Within DD-RSH-CAM, a vacancy on the O sublattice (V_O) in Y3BiO7 (yttrium bismuth oxide) (space group P-1, #2) (2i site at (0.45, 0.36, 0.66)) (remark: further charges may be stable) is found to have a transition level above valence band (+2/0) of 2.51 eV and a transition level below conduction band (+2/0) of 1.69 eV.